hybrid DFT (HSE06) run on triclinic C16H28Cu4I4N4O2S2 in P-1, triclinic finished: calculated smallest valence-to-conduction band separation at the same k-point = 4.15 eV, calculated electronic band gap Eg with SOC included = 4.06 eV, calculated spin-orbit-corrected direct band-gap energy = 4.06 eV
r2SCAN with HSE06 band edges run on RbNa2TmF6 in R3, Ba on Rb's site (remark: further charges may be stable) finished: free-to-bound emission linewidth at 300 K (hole capture in charge state 0) = 0.80 eV
DFT (r2SCAN) run on zircon-type LaO4V finished: theoretical density = 4.62 g/cm³, formation energy ΔEcp relative to the most competing phases = -172 meV atom⁻¹, atomization energy per atom = 6.61 eV atom⁻¹
DFT (r2SCAN) run on monoclinic Cr5NaSe8 in C2/m, monoclinic finished: net magnetic moment μ = 1.07 μ_B/atom